Calculated properties

At the DFT (PBEsol) level, tetragonal YRu2P2 [#139] shows a cell volume of 152.5 Å³, a number of formula units Z of 2 and a volume per atom of 15.25 Å³. According to DFT (LDA), rhombohedral GeBi2Se4 [#166] has a cell volume (hexagonal axes) of 534.9 Å³, a number of atoms in the cell of 21 and a volume per atom of 25.47 Å³. According to PET-OMAD-S (machine-learned potential), orthorhombic K2Te3 [#62] (remark: doubtful) has a cell volume of 711.7 Å³ and a number of atoms in the cell of 20. At the DFT (r2SCAN) level, tetragonal CoIr3 [#139] (remark: doubtful) shows a cell volume (8 atoms) of 108.5 Å³. At the SOGGA level, hexagonal Ru6Ge2Si [#174] shows a cell volume of 123.3 Å³ and a number of formula units Z of 1. At the DFT (PBEsol) level, orthorhombic NbWRuNi5 [#25] shows a cell volume of 97.41 Å³ and a number of atoms in the cell of 8. At the rMS-RPBEl level, rhombohedral BaPbTe2 [#166] shows a cell volume (hexagonal axes) of 479.7 Å³ and a number of formula units Z of 3. According to MACE-MPA-0+D3(BJ) (machine-learned potential), rhombohedral NiBr2 [#166] has a cell volume (hexagonal axes, Z = 3) of 207.4 Å³. According to hybrid DFT (HSE06), orthorhombic Sc2Ni4BCSi2 [#38] has a cell volume (Z = 2) of 229.9 Å³. According to MACE-MPA-0 (machine-learned potential), CuZnO2 [R3m] has a cell volume (hexagonal axes, Z = 6) of 289.8 Å³. According to r²SCAN+rVV10, monoclinic C15H18F2O4 [#4] has a cell volume of 664.6 Å³, a number of formula units Z of 2 and a volume per atom of 8.520 Å³. According to EAM (force field), rhombohedral AgAl4 [#166] has a cell volume (hexagonal axes, Z = 3) of 249.4 Å³ and a volume per atom of 16.63 Å³.